DFT results

PET-OMAD-S (machine-learned potential) gives B2 CuPd (space group Pm-3m) a cell volume (Z = 1) of 25.97 Å³. r2SCAN meta-GGA predicts that ordered Y2CoIn0.5Ga1.5 (space group Cm, no. 8) has a cell volume (20 atoms) of 420.9 Å³. AM05 gives InN2Sc (space group C2/m, no. 12) a cell volume of 192.4 Å³ and a number of formula units Z of 4. MACE-MPA-0 (machine-learned potential) predicts that Br2CsORb3 (space group Immm, no. 71) has a cell volume (Z = 2) of 553.2 Å³ and a volume per atom of 39.51 Å³. DFT (PBE) gives Ge2MoSi2W (space group P4mm, no. 99) a cell volume of 87.08 Å³ and a number of formula units Z of 1. DFT (PBE) gives NaZnHBr2 (space group Pmmm) a cell volume (5 atoms) of 103.8 Å³. rev-vdW-DF2 predicts that BeBrCl (space group Cmc2_1, no. 36) has a cell volume (Z = 4) of 269.3 Å³ and a volume per atom of 22.44 Å³. r2SCAN meta-GGA gives BaPd2P2 (space group P4/mmm) a cell volume (Z = 1) of 104.8 Å³. DFT (PBE) predicts that NTa (space group P-62m, no. 189) has a cell volume of 69.28 Å³, a number of atoms in the cell of 6 and a volume per atom of 11.55 Å³. r2SCAN+U gives MnO5Sr2Y (space group P4/nmm, no. 129) a cell volume of 253.1 Å³ and a number of atoms in the cell of 18. r2SCAN meta-GGA predicts that Ag2Al3Ba (space group C2/m, no. 12) has a cell volume of 548.2 Å³ and a number of atoms in the cell of 24. DFT (PBEsol) predicts that ordered MgGe0.5Sn0.25Si0.25N2 (space group C2, no. 5) (remark: doubtful: it relaxed to a cell whose proportions differ from the given one's by over 8%) has a cell volume (32 atoms) of 383.6 Å³. rev-vdW-DF2 gives Ga2MgSe4 (space group P2/m, no. 10) a cell volume (Z = 1) of 173.0 Å³. HSE06 hybrid DFT gives Na2Cd3O4 (space group Cm) a cell volume of 286.9 Å³ and a number of atoms in the cell of 18. r2SCAN+SOC predicts that SnTa5 (space group Cmmm, no. 65) has a cell volume (12 atoms) of 221.1 Å³. GAM predicts that ordered Si0.5Ge0.5 (space group P4_122, no. 91) has a cell volume (8 atoms) of 176.5 Å³.